When IrMgRbCl₆ [P312] is calculated with HSE06+BSE, the photon energy of the first optically allowed exciton resonance is 3.126 eV.
We ran HSE06+BSE on CS₂ [Pbcn] and found that its ground-state direct-exciton binding energy is 2.845 eV and its photon energy of the first optically allowed exciton resonance is 3.263 eV.
We ran r2SCAN with HSE06 band edges on Ga_S in chalcopyrite GaCuS₂ and found that its photoluminescence linewidth at 300 K for recombination of a conduction-band electron with the defect in charge state +1 is 0.24 eV.
We ran DFT-r2SCAN on Cu₂LaBaAs₂ [P3̄m1] and found that its magnitude of the La quadrupole coupling constant is 3.23 MHz, its max. NQR freq. (La) is 0.693 MHz, its principal component of the electric field gradient at the copper site is 6.79 ×10²¹ V/m², its EFG asymmetry (Cu) is 0.00, its magnitude of the Cu quadrupole coupling constant is 36.1 MHz and its max. NQR freq. (Cu) is 18.1 MHz.
When In₃Rh [Pnma] is calculated with DFT-r2SCAN, the Im ε_inter at ħω = 0.5 eV is 64, the Im ε_inter at ħω = 0.75 eV is 39, the Im ε_inter at ħω = 1 eV is 29, the Im ε_inter at ħω = 1.25 eV is 22, the Im ε_inter at ħω = 1.5 eV is 23 and the Im ε_inter at ħω = 2 eV is 25.
We ran DFT-r2SCAN on In₂Sr₂Ba [P4/mbm] and found that its ρλ along the worst axis is 39.3 ×10⁻¹⁶ Ω m².
We ran DFT-PBEsol on SnAu₂Sb₂ [R3̄m] (biaxially strained by -1.5% in the (0001) plane) and found that its volume per atom is 23.4 Å³ per atom.
We ran DFT-r2SCAN on EuBaNaSi₃O₉ [P2₁2₁2₁] and found that its magnetic moment is 0.40 μB per atom.
We ran DFT-PBEsol on AlAuSe₂ [R3̄m] and found that its lowest q = 0 optical phonon frequency ν_opt (minus sign if imaginary) is 62.29 1/cm, its average high-frequency dielectric constant is 8.797, its n∞ (orientational average) is 2.966 and its optical birefringence (extraordinary minus ordinary) is 0.521.
When ordered Ge₀.₁₂₅Si₀.₈₇₅O₂ [P3₁21] is calculated with DFT-r2SCAN, the minimum Si–O interatomic distance is 1.61 Å and the minimum Ge–O interatomic distance is 1.73 Å.
When ordered Hf₀.₅Zr₁.₅Sn [P4̄m2] is calculated with DFT-r2SCAN, the magnetic moment is 0.00 μB per atom.
When Mg₃SeS₂ [Immm] is calculated with DFT-r2SCAN, the r.m.s. amplitude of vibration of magnesium parallel to the a axis at 298 K is 0.099 Å, the rms displacement u_rms of Mg along [010] at T = 298 K is 0.101 Å, the root mean square atomic displacement (Mg, ∥ c, 298 K) is 0.098 Å, the r.m.s. amplitude of vibration of selenium parallel to the a axis at 298 K is 0.082 Å, the rms displacement u_rms of Se along [010] at T = 298 K is 0.078 Å and the root mean square atomic displacement (Se, ∥ c, 298 K) is 0.082 Å.
When the (001) surface of LaYBi [I4/mmm] (8.9 Å film) is calculated with SOGGA, the workfunction is 2.71 eV.
We ran r2SCAN with HSE06 band edges on V_Ni in NiAgSbS₃ [P2₁2₁2₁] (in the growth environment that most promotes this defect) (remark: further charges may be stable) and found that its ΔHf (EF = E_VBM + Eg/2) is 1.26 eV.
When InGa2B2P5 [R3m] is calculated with DFT-PBEsol, the formation energy is -0.06 eV/atom.
When Fe₂CuGeC₂O₄F₁₂ [C2/c] is calculated with r2SCAN+U+rVV10, the modulus of rigidity is 27 GPa and the Young modulus is 69 GPa.
When Ag₂SiO₃(110) [Cmc2₁] is calculated with DFT-r2SCAN, the surface energy is 0.61 J/m².
We ran r2SCAN+rVV10 on C₁₄H₁₄N₆O [Cc] and found that its energy separation ΔE to the next valence band is 0.00 eV.
When MgEr [Pm3̄m] is calculated with DFT-r2SCAN, the spectral position of the reflectivity minimum is 480 nm and the reflectivity at the dip is 51 %.
We ran r2SCAN+U on FeBi₂O₆ [P4₂/mnm] and found that its 6s-projected local density of states at the Fermi level per eV per bismuth atom is 0.22, its 6p-projected local density of states at the Fermi level per eV per bismuth atom is 0.015, its 3d-projected local density of states at the Fermi level per eV per iron atom is 0.33 and its 2p-projected local density of states at the Fermi level per eV per oxygen atom is 0.15.
When Ir₇Sc₄Si₆(211) [Im3̄m] (terminated by half a layer of Sc, with Si beneath) is calculated with DFT-r2SCAN, the workfunction is 4.19 eV.
When rhombohedral Cs₂O (101̄4)/orthorhombic BiCuS₂ (001) is calculated with r2SCAN+rVV10, the work of separation per unit area is 0.80 J/m², the shortest interfacial contact distance is 1.81 Å and the interface dipole Δ is -2.80 eV.
We ran DFT-r2SCAN on V_S× in Sc₄ZnN₂S [P6̄m2] (S-rich conditions) and found that its ΔEf is 4.20 eV.
When ZrPdCa₂O₆ [R3] is calculated with DFT-r2SCAN, the computed bandgap energy is 2.29 eV.
We ran DFT-r2SCAN on Y₂O₂Se [P3̄m1] and found that its volume per atom is 17.3 Å³ per atom.
We ran DFT-r2SCAN on BaYCuS3 [Cmcm] and found that its principal component of the electric field gradient at the barium site is -2.63 ×10²¹ V/m², its EFG asymmetry (Ba) is 0.30, its magnitude of the Ba quadrupole coupling constant is 15.0 MHz, its max. NQR freq. (Ba) is 7.61 MHz, its principal component of the electric field gradient at the yttrium site is 1.51 ×10²¹ V/m² and its EFG asymmetry (Y) is 0.17.
When Al₂Ir₂FeTi₂Mg [P4̄m2] is calculated with DFT-r2SCAN, the antiferromagnetic-to-paramagnetic transition temperature is 559 K, the magnetic transition temperature (MFA) is 705 K, the Weiss temperature θW is 155 K, the energy width of the spin-wave spectrum is 335 meV and the spin-wave velocity along the fastest direction is 62 km/s.
When CuNd₃SiS₇ [P6₃] is calculated with DFT-r2SCAN, the strongest IR peak position is 258 1/cm, the maximum IR mode intensity is 1552 km/mol, the sum of IR intensities is 5232 km/mol and the max. polar LO freq. is 567 1/cm.
We ran DFT-r2SCAN on GaSc₂YC [P4/mmm] and found that its plasma frequency is 0.69 eV, its Fermi-surface rms average of vF is 2.07 ×10⁵ m/s, its product of electrical resistivity ρ and carrier mean free path λ is 234 ×10⁻¹⁶ Ω m², its minimum unscreened plasma frequency is 0.49 eV, its ωp,max is 0.77 eV and its resistivity–mean free path product along the best axis is 188 ×10⁻¹⁶ Ω m².
We ran DFT-r2SCAN on AuPt₂Mg₃La₃ [P6̄2m] and found that its computed SOC-corrected band gap is 0.00 eV.
We ran r2SCAN+rVV10 on Ni11Ge2Te4 [P4mm] and found that its total spin mag. moment incl. SO coupling is 0.22 μB per formula unit.
When the (110) surface of TaCu2Al [P4mm] (8.0 Å film) is calculated with DFT-HSE06, the near-Fermi-level density of states (DOS, window half-width ≈ 0.2 eV) is 0.412 states/eV per atom.